Computed values

crystal  symmetry  system  method  remark  result  experimental value
Al3SrLiN4  P-1, #2  based on the r2SCAN crystal structure  DD-r2SCANH with spin-orbit coupling  -  calculated band-gap energy 4.9 eV  optical gap = 4.7 eV
Ba12CuAu5  C2/m  -  r2SCAN+rVV10  -  calculated band-gap energy 0.0 eV  -
Ga2ZnSrO5  C2, #5  -  hybrid DFT (HSE06)  -  calculated band-gap energy 3.4 eV  -
ordered In0.8Al0.2Sb  I-4m2, #119  -  PET-OMat-S+D3(BJ) (machine-learned potential)  -  atomic volume 34 Å³ per atom  -
CaRhGe3  I4mm  Zr substituting for Ca, 1 in 5  DFT-LDA  doubtful: it includes the strain energy of another functional's geometry  substitution energy E_sub 1.0 eV  -
Fm-3m LiCl(100) on P-4m2 Ga2AsP(001) [zincblende (100)]  -  -  r2SCAN+rVV10  -  ideal work of separation 0.280 J m-2; shortest interatomic distance across the interface 2.44 Å; interfacial dipole energy -0.962 eV  -
monoclinic MoY2O6  -  conduction electrons  r2SCAN + spin-orbit coupling  The electrons are so heavy that they may hop rather than move in bands, which the calculation assumes  maximum power factor per unit relaxation time (PF/τ) at room temperature 4.6 ×10¹⁰ W/(m K² s)  -
ordered Li2Mg1.5Hg0.5HfO5  C2, #5  -  DFT (r2SCAN)  -  crystal density 6.55 g/cm^3; energy relative to competing phases 69 meV/atom; cohesive energy Ec 5.32 eV per atom  -
Mg2Li2Sr3P4  P-3m1, #164  -  PET-OMAD-S (machine-learned potential)  -  elastic constant C44 41.60 GPa; Poisson's ratio νH in the Hill approximation 0.194; polycrystalline P-wave velocity 5.635 km/s; polycrystalline shear wave velocity 3.471 km/s; Debye temperature derived from elastic moduli 406.6 K  -
B2 RuGa  Pm-3m  -  DFT (r2SCAN)  -  bulk modulus B0 227 GPa  -
Cd3PI2Br  Pm, #6  -  r2SCAN+rVV10  -  shear elastic modulus 7.6 GPa; Young's modulus E 20.2 GPa; Poisson's ratio 0.34; crystal density 4.89 g/cm^3; K 18.7 GPa; AU 2.4  -
Pd14RhSb  Amm2, #38  -  DFT (r2SCAN)  -  rhodium 4d occupation number per atom 8.3; Rh 4d-band center vs. EF (occupied states) -2.40 eV; palladium 4d occupation number per atom 9.3; Pd 4d-band center vs. EF (occupied states) -2.57 eV; antimony 5s occupation number per atom 1.5; Sb 5s-band center vs. EF (occupied states) -10.37 eV  -